First-principles data

When electrons as charge carriers in BaSnTeO6 [P-31c] is calculated with HSE06 with spin–orbit coupling, the Seebeck coefficient α for a doping density of 1e+18/cm³ at 300 K is -388 μV K⁻¹, the Seebeck coefficient α for a doping density of 1e+19/cm³ at 300 K is -199 μV K⁻¹ and the Seebeck coefficient α for a doping density of 1e+20/cm³ at 300 K is -66 μV K⁻¹.
We ran r2SCAN+rVV10 on Y2IrCu3 [R-3m] and found that its density of electronic states g(E) within roughly 0.2 eV on either side of the Fermi level is 0.571 states/eV per atom.
We ran r2SCAN+rVV10 with HSE06 band edges on a Cmc21 Al4CO4(010)/P42/mnm SnO2(101) stack and found that its valence band lineup (Al4CO4 measured from SnO2) is 0.461 eV and its conduction band lineup (Al4CO4 measured from SnO2) is 2.82 eV.
We ran r2SCAN with HSE06 band edges on a strontium antisite on the barium site (Sr_Ba) in Ba5SrO6 [C2/m] (Wyckoff position 4g (0, 0.34, 0), chemical potential limit giving the lowest defect formation energy) and found that its defect formation energy E^f for a mid-gap Fermi level is -0.05 eV.